First-principles data

r2SCAN gives Sc2Hf3Al [Cmmm] a field gradient Vzz (Sc) of 0.14 ×10²¹ V/m², a field gradient's asymmetry (Sc) of 1, a quadrupole coupling size (Sc) of 0.738 MHz, a highest NQR line (Sc) of 0.141 MHz, a field gradient Vzz (Al) of 0.64 ×10²¹ V/m² and a field gradient's asymmetry (Al) of 0.07. r2SCAN gives tetragonal VNiRhGa [I-4m2, tetragonal] a mean Bader charge (V) of 1.13 e, a mean Bader charge (Ni) of -0.34 e, a mean Bader charge (Rh) of -0.98 e and a mean Bader charge (Ga) of 0.19 e. DD-RSH-CAM gives niobium replacing titanium in cubic Mg6TiO8 [Fm-3m, cubic] a transition level above valence band (+1/0) of 5.21 eV and a transition level below conduction band (+1/0) of 2.55 eV. LDA predicts that orthorhombic W3NbC4 [Amm2, orthorhombic] has a formation energy of -0.23 eV/atom. r2SCAN gives tetragonal SrSe3 [P-421m, tetragonal] a powder d of 7.03 pm/V, a largest d with pump and harmonic polarised alike of 9.61 pm/V and a Miller ratio of 0.020 pm/V. r2SCAN+rVV10 with HSE06 band edges predicts that fluorine replacing chlorine in triclinic NbSe2Cl2 [P-1, triclinic] (Wyckoff position 2i (0.16, 0.99, 0.78), at the chemical potential limit that most favours the defect) (remark: further charges may be stable) has a formation energy with Fermi level at valence band top (charge +1) of 0.39 eV and a formation energy with Fermi level at valence band top (charge 0) of 0.55 eV. r2SCAN gives tetragonal Ta5VFe4 [P4/mmm, tetragonal] a unscreened plasma energy of free electrons of 3.94 eV, a least unscreened plasma energy over polarisations of 2.73 eV, a lowest plasmon of 21.26 eV, a sunlight absorbed by an opaque piece of 41 %, a daylight through a 10 nm film of 18 % and a width of hyperbolic range of 0.00 eV. r2SCAN with HSE06 band edges predicts that F on O's site in AgBi3O2(PO4)2 [P1] (site 1a at 0.82 0.35 0.01, in equilibrium with the phases into which the crystal would decompose) has a formation energy with Fermi level at valence band top (charge +1) of -0.90 eV, a formation energy with Fermi level at valence band top (charge 0) of 1.82 eV and a formation energy with Fermi level at valence band top (charge -1) of 5.07 eV.